Simulation summary

Q: What does r²SCAN give for Sr6GaGe (Amm2)?
A: The magnetic moment is 0.00 μB/formula unit.

Q: What does GGA-PBEsol give for Ni5Si2 (Cccm)?
A: The net magnetic moment per formula unit is 0.00 μB.